monoclinic Be1 Cu2 Ge1 S4 (C2) by SevenNet-0 (machine-learned potential) → volume 17.5 Å³ per atom
tetragonal Ir1 Pt1 (P4/nmm) by DFT-r2SCAN → volume 14.7 Å³ per atom
tetragonal Au1 N1 Ti1 Zr2 (P4/mmm) by DFT-r2SCAN → volume 16.4 Å³ per atom
orthorhombic O7 Pb2 Sr3 (Cmcm) by DFT-PBEsol → volume 15.5 Å³ per atom
monoclinic Ac1 Ba2 Na1 Se4 (P2/m) by r²SCAN+rVV10 → volume 33.1 Å³ per atom
hexagonal ordered V2CS0.5Se0.5 (P-6m2) by DFT (LDA) → volume 11.2 Å³ per atom
monoclinic Be2 Cd1 Se3 (Cc) by r²SCAN+rVV10 → volume 20.2 Å³ per atom
C11H16N2O5S (P-1) by r²SCAN+rVV10 → volume 9.0 Å³ per atom
MgAlIO6 (P42nm) by DFT-r2SCAN → volume 10.1 Å³ per atom
AlAsSiSe (P3m1) by MACE-MPA-0+D3(BJ) (machine-learned potential) → volume 23.8 Å³ per atom
FeTi2Ga2 (P4/mbm), +3% biaxial strain in the (001) plane by PET-OMat-S (machine-learned potential) → volume 15.6 Å³ per atom
TaMn2B (Cmcm) by MACE-MPA-0 (machine-learned potential) → volume 11.2 Å³ per atom
MgAuInS2 (P21/m) by r²SCAN+rVV10 → volume 20.6 Å³ per atom
cubic Cu1 Ru1 Ti2 (Fm-3m) by MS-B86bl → volume 14.5 Å³ per atom
triclinic ordered Li2TlAlSe1.5S2.5 (P1) by SevenNet-0 (machine-learned potential) → volume 23.7 Å³ per atom
TaWGe2Si2 (C2/m), at 2.5 GPa by DFT-PBEsol → volume 14.5 Å³ per atom